Calculated properties

| compound | symmetry | method | result |
|---|---|---|---|
| zinc-blende boron monophosphide | F-43m | BLYP | unit-cell volume (8 atoms) 97.04 Å³; volume per atom 12.13 Å³ |
| Ba4NiFeRe2O12 | R-3m | DFT-r2SCAN | unit-cell volume (hexagonal axes) 783.6 Å³; number of atoms in the cell 60 |
| Zr3Ta3Si2B | P-62m | DFT-r2SCAN | unit-cell volume (9 atoms) 152.5 Å³ |
| trigonal C2Sc3 | P-3m1 | DFT (LDA) | unit-cell volume 77.41 Å³; number of formula units Z 1; volume per atom 15.48 Å³ |
| SnO2 | P3221 | PET-OMAD-S (machine-learned potential) | unit-cell volume 148.3 Å³; number of formula units Z 3; volume per atom 16.48 Å³ |
| trigonal Al5N5Sc | P3m1 | DFT-r2SCAN | unit-cell volume 624.8 Å³; number of formula units Z 5 |
| monoclinic O2S4SrTa2 | C2 | DFT-PBEsol | unit-cell volume 359.2 Å³; number of formula units Z 2; volume per atom 19.96 Å³ |
| CaCu2O3 | Pmmn | DFT-r2SCAN | unit-cell volume (Z = 2) 146.2 Å³ |